DFT results

crystal  symmetry  functional  remark  result
tetragonal TiCoPt6  #123  DFT-r2SCAN  -  bulk resistivity times mean free path along the axis where the product is largest 10.5 ×10⁻¹⁶ Ω m²; degree of transport spin polarisation -8 %
amorphous (HfO2)0.83(ZrO2)0.17  -  r2SCAN+rVV10  a learned potential made the glass  mean Born effective charge of hafnium 5.04 e; mean Born effective charge of oxygen -2.52 e; mean Born effective charge of zirconium 5.10 e
orthorhombic ZrMn2Al10  #63  DFT-r2SCAN  -  mean atoms-in-molecules (AIM) charge on Zr 1.35 e; mean atoms-in-molecules (AIM) charge on Al 0.44 e
monoclinic Cs3Ba2USe6  #12  r2SCAN+rVV10  -  phonon cut-off frequency ν_max 192 cm-1; highest LO phonon frequency at Γ 190 cm-1; phonon band centre 96 cm-1; first-moment Debye temperature 185 K; widest gap in the phonon density of states 12 cm-1; zero-point vibrational energy (ZPVE) 17.9 meV atom⁻¹